* orthorhombic MnVO4 in Pnma, temperature: 300: r2SCAN+U (remark: without scattering by spins) largest eigenvalue of κ_lat (r2SCAN+U, phonon BTE, T = 300 K) 5.08 W/mK, average lattice thermal conductivity of the isotopically pure crystal at room temperature (BTE, r2SCAN+U) 4.87 W/mK, a-axis lattice thermal conductivity κ_lat at room temperature (r2SCAN+U, phonon BTE) 5.05 W/mK, r2SCAN+U phonon thermal conductivity in the b direction at room temperature from the Boltzmann transport equation 4.44 W/mK, phonon thermal conductivity in the c direction at room temperature from the BTE with r2SCAN+U force constants 5.08 W/mK
* rhombohedral AlCr(BO3)2 in R-3, temperature: 300: r2SCAN+U (remark: without scattering by spins) largest eigenvalue of κ_lat (r2SCAN+U, phonon BTE, T = 300 K) 43.51 W/mK, average lattice thermal conductivity of the isotopically pure crystal at room temperature (BTE, r2SCAN+U) 42.16 W/mK, a-axis lattice thermal conductivity κ_lat at room temperature (r2SCAN+U, phonon BTE) 43.51 W/mK, r2SCAN+U phonon thermal conductivity in the b direction at room temperature from the Boltzmann transport equation 43.51 W/mK, phonon thermal conductivity in the c direction at room temperature from the BTE with r2SCAN+U force constants 37.20 W/mK